SnI2 in P3m1; r2SCAN+rVV10; unit cell volume (9 atoms): 366.0 Å³